Task: estimate the HSE result for LiO8Pa3 (Pm-3m, No. 221).
Answer: volume of the conventional unit cell (12 atoms) 148.4 Å³

Q: What does GGA-PBEsol give for ZnAl2Te4 (Fd-3m)?
A: The unit cell volume is 1512 Å³ and the number of formula units Z is 8.

Task: estimate the r2SCAN+U result for CaFeScO4 (Pnma).
Answer: unit cell volume 313.3 Å³, number of atoms in the cell 28 and volume per atom 11.19 Å³

Task: estimate the r2SCAN+rVV10 result for Cs2P2Si (Ibam, No. 72).
Answer: unit-cell volume (Z = 4) 647.0 Å³

Q: What does LDA give for NiGa2S4 (I-4)?
A: The unit-cell volume (Z = 2) is 262.4 Å³.

Task: estimate the Stillinger-Weber (force field) result for Hg2SSeTe2Zn2 (Pmm2, No. 25).
Answer: unit cell volume 217.4 Å³ and number of atoms in the cell 8

Q: What does r2SCAN+U give for FeO7P2Sr (P21/c, No. 14)?
A: The conventional cell volume is 565.8 Å³ and the number of atoms in the cell is 44.

Task: estimate the r²SCAN result for GaSr2Zn4 (P21/m, No. 11).
Answer: unit cell volume (Z = 2) 313.2 Å³

Q: What does r²SCAN give for AgIn2LiS4 (I-4, No. 82)?
A: The unit cell volume is 379.7 Å³ and the number of atoms in the cell is 16.

Task: estimate the r2SCAN+rVV10 result for NbRu3TaW (P4mm, No. 99).
Answer: unit cell volume 92.68 Å³ and number of formula units Z 1

Task: estimate the EAM (force field) result for Mo3Ta3W2 (Imm2, No. 44).
Answer: cell volume (16 atoms) 264.2 Å³

Q: What does rev-vdW-DF2 give for BLuPtRh2 (P4/mmm, No. 123)?
A: The unit-cell volume (Z = 1) is 73.23 Å³ and the volume per atom is 14.65 Å³.

Task: estimate the revTPSS result for rock-salt aluminum arsenide.
Answer: unit cell volume 144.7 Å³ and number of formula units Z 4

Q: What does GGA-PBEsol give for C2MoV (P-3m1, No. 164)?
A: The cell volume V (Z = 1) is 38.77 Å³.

Q: What does PET-MAD-S 1.6 (machine-learned potential) give for CdMgC2S6 (R-3)?
A: The cell volume (hexagonal axes) is 580.6 Å³ and the number of formula units Z is 3.

Task: estimate the r²SCAN result for CaSr (P4/mmm, No. 123).
Answer: conventional cell volume (2 atoms) 99.24 Å³